{"formula": "Gd2Mo4O15", "sg": "P-1, #2", "xc": "r²SCAN", "hole effective mass at 10° from the a axis [m0]": 8.2, "effective hole mass along a direction tilted 31° from the c axis [m0]": 29}
{"formula": "nickelbischofite (NiCl2·6H2O)", "xc": "r²SCAN+U+rVV10", "mh* (23° from c*) [m0]": 8.1, "hole effective mass along the b axis [m0]": 15, "mh* along [10−1] [m0]": 32}
{"formula": "Np4PuS10", "sg": "I4/m", "xc": "r²SCAN", "hole eff. mass (ab plane) [m0]": 1.9, "c-axis hole effective mass [m0]": 0.74}
{"formula": "LiTlY2Cl8", "sg": "P2/m, #10", "xc": "r²SCAN+rVV10", "hole effective mass along the b axis [m0]": 0.68, "hole eff. mass (8° from [10−1]) [m0]": 1.9, "hole eff. mass (10° from [101]) [m0]": 5.0}
{"formula": "Cr2Te2Se", "sg": "R-3m, #166", "xc": "r²SCAN+rVV10", "hole eff. mass (ab plane) [m0]": 1.4, "c-axis hole effective mass [m0]": 0.25}
{"formula": "ordered Mg0.25Zn0.75CO3", "sg": "R-3, #148", "xc": "r²SCAN", "hole eff. mass (ab plane) [m0]": 2.2}
{"formula": "rhombohedral germanium telluride", "xc": "r²SCAN+rVV10", "hole eff. mass (ab plane) [m0]": 0.15, "c-axis hole effective mass [m0]": 0.21, "experimental value": "hole mass 0.3 m_e (2e+20 carriers per cm³, density-of-states)"}
{"formula": "MgUF5", "sg": "C2/c, #15", "xc": "r²SCAN+U", "effective hole mass along a direction tilted 3° from the c axis [m0]": 19}
{"formula": "Na3Co2SbO6", "sg": "C2/m, #12", "xc": "r²SCAN+U", "a-axis hole effective mass [m0]": 7.8, "hole effective mass along the b axis [m0]": 12}
{"formula": "Cs2ThCl6", "sg": "P-3m1, #164", "xc": "r²SCAN+rVV10", "hole eff. mass (ab plane) [m0]": 4.6, "c-axis hole effective mass [m0]": 2.8}
{"formula": "CaBeB14", "sg": "Imma", "xc": "r²SCAN", "a-axis hole effective mass [m0]": 0.40, "hole effective mass along the b axis [m0]": 0.53, "c-axis hole effective mass [m0]": 1.0}
{"formula": "Li2SrMgCl6", "sg": "R3, #146", "xc": "r²SCAN", "hole eff. mass (ab plane) [m0]": 12, "c-axis hole effective mass [m0]": 2.8}
{"formula": "K2CrHf2Se6", "sg": "C2/m, #12", "xc": "r²SCAN+rVV10", "hole effective mass along the b axis [m0]": 2.4, "a-axis hole effective mass [m0]": 3.0}
{"formula": "FeAs3O9", "sg": "Cc, #9", "xc": "r²SCAN+U", "hole effective mass at 8° from the a axis [m0]": 2.4, "hole effective mass along the b axis [m0]": 5.9, "mh* (8° from c*) [m0]": 9.1}
{"formula": "Ag6ClF7", "sg": "R3, #146", "xc": "r²SCAN", "hole eff. mass (ab plane) [m0]": 1.2, "c-axis hole effective mass [m0]": 14}
{"formula": "C28H22N2Nd2O18", "sg": "P-1, #2", "xc": "r²SCAN+rVV10", "hole eff. mass (4° from [1−11]) [m0]": 2.8, "hole effective mass mh* at 23° from [010] [m0]": 18, "hole eff. mass (26° from [10−1]) [m0]": 49}
{"formula": "cesium hexachlorouranate(IV) (Cs2UCl6)", "sg": "P-3m1, #164", "xc": "r²SCAN+U", "hole eff. mass (ab plane) [m0]": 13, "c-axis hole effective mass [m0]": 20}
{"formula": "Sr6Bi3Sb", "sg": "P2_1/c, #14", "xc": "r²SCAN+rVV10", "effective hole mass along a direction tilted 12° from the c axis [m0]": 0.68, "hole effective mass along the b axis [m0]": 1.9, "hole effective mass at 12° from the normal to the bc plane [m0]": 2.7}
{"formula": "VOF", "sg": "P21/c", "xc": "r²SCAN+U", "hole eff. mass (8° from [10−1]) [m0]": 6.7, "hole effective mass along the b axis [m0]": 6.9, "hole eff. mass (13° from [101]) [m0]": 9.7}
{"formula": "dicalcium manganate (Ca2MnO4)", "sg": "I4/mmm, #139", "xc": "r²SCAN+U", "hole eff. mass (ab plane) [m0]": 2.7, "c-axis hole effective mass [m0]": 0.98}
{"formula": "ordered Mg0.4Cd0.6Te0.2S0.8", "sg": "I-4m2, #119", "xc": "r²SCAN+rVV10", "hole eff. mass (ab plane) [m0]": 0.39}
{"formula": "Cs2CuCrS4", "sg": "C2/c", "xc": "r²SCAN+rVV10", "hole eff. mass (11° from [101]) [m0]": 2.0, "hole eff. mass (7° from [10−1]) [m0]": 5.5, "hole effective mass along the b axis [m0]": 14}
{"formula": "Sr2CaWO6", "sg": "C2/m", "xc": "r²SCAN", "hole eff. mass (10° from [10−1]) [m0]": 2.2, "hole eff. mass (24° from [101]) [m0]": 5.6, "hole effective mass along the b axis [m0]": 6.0}
{"formula": "C12H10Cl2Cu2N2", "sg": "P2_1/c, #14", "xc": "r²SCAN+rVV10", "a-axis hole effective mass [m0]": 4.0, "hole effective mass along the b axis [m0]": 12}